compound	space group	system	observed	functional	result
Co(OH)2	C2/m	-	-	r²SCAN+U+rVV10	hole density-of-states effective mass 3.4 m_0; valence-band effective DOS at room temperature 1.6e+20 cm⁻³; energy separation to the next valence band of the same spin 0.13 eV
bismoclite (BiOCl)	-	-	-	r²SCAN+rVV10	occupation n_3p per Cl atom 5.5; centroid of the occupied Cl 3p PDOS (E_VBM = 0) -1.52 eV
I4/mmm ZrH2(101) on Pm-3m Sr3BiN(110)	-	-	-	r²SCAN+rVV10	shortest nearest-neighbour distance across the interface 2.44 Å
FeTe	Cmme	-	FeTe (P4/nmm): density = 6.8 g/cm³, cohesive energy = 3.37 eV per atom (heats of formation)	r²SCAN+rVV10	density ρ 6.06 g cm⁻³; cohesive energy per atom 3.82 eV per atom
Ra3AsBr3	Pm-3m	-	-	r²SCAN+rVV10	distance to the convex hull 69 meV/atom; cohesive energy per atom 3.80 eV per atom; density ρ 5.30 g cm⁻³; ΔHf (incl. SOC) -2.009 eV per atom
AgGaP2Se4S2	C2	-	-	PET-OMat-S+D3(BJ) (machine-learned potential)	heat of formation -0.3 eV per atom
BaPd(IO3)4	P1	conduction electrons	-	r²SCAN with spin–orbit coupling	thermoelectric power at 900 K and a carrier density of 1e+18 cm⁻³ -759 uV/K; thermoelectric power at 900 K and a carrier density of 1e+19 cm⁻³ -561 uV/K; thermoelectric power at 900 K and a carrier density of 1e+20 cm⁻³ -361 uV/K; thermoelectric power at 900 K and a carrier density of 1e+21 cm⁻³ -153 uV/K
Sc6Sn2C	Fm-3m	-	-	DFT-r2SCAN	shear modulus G 37.3 GPa; elastic modulus 97.2 GPa; Poisson's ratio ν 0.30; density ρ 4.64 g cm⁻³; bulk modulus (K) 82.1 GPa; universal anisotropy factor AU 2.0